DFT results

Compound, Space group, System, Theory, Remark, Result, measured
C₅H₄Br₂S₄, P2₁/c, -, r²SCAN+rVV10, -, average atomic basin volume of carbon from Bader analysis 9.9 Å³; average atomic basin volume of hydrogen from Bader analysis 6.1 Å³; average atomic basin volume of sulfur from Bader analysis 25.3 Å³; average atomic basin volume of bromine from Bader analysis 35.2 Å³, -
beta-cristobalite SiO₂, I4̄2d, [110] axis strained uniaxially by +2%, PET-MAD-S 1.6+D3(BJ) (machine-learned potential), -, directionally averaged lattice thermal conductivity κL at room temperature 11.23 W/(m·K); lattice contribution to the thermal conductivity normal to the c axis at room temperature 11.85 W/(m·K); c-axis lattice thermal conductivity at room temperature 10.01 W/(m·K); direction-averaged lattice contribution to the thermal conductivity at room temperature with every element isotopically pure 11.25 W/(m·K), "unstrained SiO2 (amorphous, fused quartz glass): thermal conductivity = 1.4 W/(m K); unstrained SiO2 (phase not stated): thermal conductivity = 6.21 W/(m K) (single crystal, in the basal plane, 300 K); unstrained SiO2 (α): thermal conductivity = 12 W/(m K) (along c, 300 K)"
ordered AlP₀.₂As₀.₈, Imm2, -, GFN1-xTB (tight binding), -, minimum optical phonon frequency ω_min at the Γ point (imaginary modes negative) 57.23 cm^-1, -
Cs₃KCd₂Cl₈, P3̄m1, -, r²SCAN+rVV10, -, energy above the ground-state hull 79 meV per atom; cohesive energy Ec 3.09 eV atom⁻¹; theoretical density 3.22 g/cm3, -
CaCeN₂, I4₁/amd, -, DFT (r2SCAN), -, principal EFG component Vzz at the N site 0.67 ×10²¹ V/m²; EFG asymmetry (N) 0.18; size of the N NMR quadrupolar coupling CQ 0.333 MHz; highest ν_NQR(N) 0.264 MHz, -
PbRuTeO₆, P312, under 5 GPa pressure, DFT (r2SCAN), without LO-TO splitting, highest Γ-point phonon frequency 675 cm^-1, -
CsPdI₃, C2/m, -, hybrid DFT (HSE06), -, theoretical density 4.343 g/cm3; nearest-neighbor distance averaged over all atoms 2.849 Å; a-axis lattice constant 7.854 Å; lattice constant b 12.00 Å; unit-cell edge length c 10.10 Å; β (conventional cell) 94.89 deg, -
Sc3Ni4As4, Immm, -, isotropic Eliashberg theory in PBEsol, -, superconducting Tc within the isotropic approximation to Eliashberg theory 0.0 K, -
nickel monoboride on β-Ga₂O₃(010), -, -, r²SCAN with HSE06 band edges, this method failed its lab check, electron Schottky barrier 0.35 eV; hole Schottky barrier 3.84 eV, -
melt-quenched amorphous 73.8ZrO₂-13.3SiO₂-10.3TiO₂-2.6Al₂O₃ (mol%), -, -, DFT (r2SCAN), a learned potential made the glass, ε(0) 20.826, -
ilmenite-type ZnSnO₃, R3̄, -, DFT (PBEsol), -, V/N 11.4 Å³/atom, -
LaNiRhSnP, P4/nmm, -, DFT (r2SCAN), -, principal EFG component Vzz at the P site -2.04 ×10²¹ V/m²; EFG asymmetry (P) 0.00, -
ZnTa₂O₆, P3̄, -, hybrid DFT (HSE06), without LO-TO splitting, highest Γ-point phonon frequency 772 cm^-1, -
Cs3VSe4, Pnma, -, DFT (r2SCAN), -, magnetization M 0.00 Bohr magnetons per atom, -
HfTi2InN, P4/mmm, -, DFT (r2SCAN), -, free-carrier plasma energy without interband screening 1.76 eV; lowest plasmon frequency 16.54 eV; total solar absorptance of an opaque surface 48 %; visible light transmission (VLT) through a 10 nm film 19 %; hyperbolic bandwidth 0.00 eV; mean imaginary part of the interband dielectric function from 800 to 2500 nm 32, -
Cu16Ga15AlTe16S16, P1, -, r²SCANh, -, V/N 22.6 Å³/atom, -